DFT results

| Compound | Symmetry | Case | Theory | Remark | WF [eV] |
|---|---|---|---|---|---|
| VIrCuGa(110) surface | F-43m | 6.3 Å thin film | hybrid DFT (HSE06) | - | 4.8 |
| PdAu6In(116) surface | I4/mmm | - | DFT (r2SCAN) | - | 4.9 |
| V2MoAu(110) surface | P4/mmm | 8.8 Å thin film | DFT-PBEsol | - | 4.8 |
| cubic Laves phase YIr2(111) surface | - | terminated by Y over 3 Ir | DFT (r2SCAN) | - | 2.1 |
| ScSbSeTe2 | - | point defect Bi_Se in a sheet, site fraction 1/4 | N12 | doubtful | 4.6 |
| Ti5Si3C(0001) surface | P6_3/mcm | terminated by a half layer of Ti2C over Ti3Si3 | DFT (r2SCAN) | - | 3.2 |
| SrPdIn6(102) surface | P4/mmm | - | r²SCAN+rVV10 | - | 4.1 |
| CaNi12B6(11-20) surface | R-3m | terminated by CaNi2B2 over 3 Ni | DFT (r2SCAN) | - | 4.0 |
| BaYCoMnO5(010) surface | Pm | terminated by CoMnO3 over BaYO2 | DFT (r2SCAN) | - | 4.7 |
| Ir2NiSi(101) surface | I4/mcm | terminated by Ir over NiSi | DFT (r2SCAN) | - | 5.1 |
| Sc6Ga2O | Fm-3m | (111) surface, ending in Sc3Ga over Sc3Ga | DFT (r2SCAN) | - | 3.6 |
| Li2NiGe2(110) surface | P4/mbm | nonmagnetic calculation | DFT (r2SCAN) | - | 3.4 |
| Ca5Al2Bi6 | Pbam | (130) surface | r²SCAN+rVV10 | - | 4.1 |
| Co2ZnAl3(110) surface | P4/mmm | 8.1 Å thin film | N12 | doubtful | 4.4 |
| Hf3Si2(211) surface | P4/mbm | - | r²SCAN+rVV10 | - | 3.9 |
| Y2PdGa(110) surface | P4/mmm | 4.9 Å thin film | DFT-PBEsol | - | 3.3 |
| Ni8ZnSi2(001) surface | Immm | 15.8 Å thin film | r²SCAN+rVV10 | - | 5.1 |
| TmFePd6(112) surface | P4/mmm | - | DFT (r2SCAN) | - | 4.5 |
| Ti2Pb(11-20) surface | P6_3/mmc | - | DFT (r2SCAN) | - | 4.2 |
| La3In4Ge(101) surface | I4/mcm | terminated by In over LaIn | DFT (r2SCAN) | - | 3.5 |
| SrPd2As2 | I4/mmm | (001) surface, ending in As over 2 Pd | DFT (r2SCAN) | - | 4.9 |
| gersdorffite-P213 (NiAsS) | - | (110) facet, terminated by S over Ni2AsS | DFT (r2SCAN) | - | 5.2 |
| CaNiCuP2(116) surface | I-4m2 | nonmagnetic calculation | DFT (r2SCAN) | - | 3.8 |
| CaLaMnC2 | Pnma | (010) surface | DFT (r2SCAN) | - | 3.3 |
| ScNbB3 | Cmcm | (001) surface, 7.8 Å film | r²SCAN+D3(BJ) | - | 3.8 |
| Zr2Ta2C3(31-1) surface | C2/m | - | DFT (r2SCAN) | - | 3.8 |
| layered perovskite Sr2RuO4 | I4/mmm | (101) surface, ending in Sr over O | DFT (r2SCAN) | - | 2.1 |
| LaCoAsN(101) surface | P4/nmm | terminated by La over Co | DFT (r2SCAN) | - | 2.1 |
| Ca2Zn3Si | Fmmm | (001) surface, ending in 2 Ca over 2 Zn | DFT (r2SCAN) | - | 2.8 |
| Ti4MoCo3(110) surface | P4/mmm | 4.3 Å thin film | r²SCAN+rVV10 | - | 4.3 |
| Ta2ReSi(210) surface | P4_2/nbc | - | DFT (r2SCAN) | - | 4.4 |
| LaRhGe(100) surface | I4_1md | 8.7 Å thin film | hybrid DFT (HSE06) | - | 3.2 |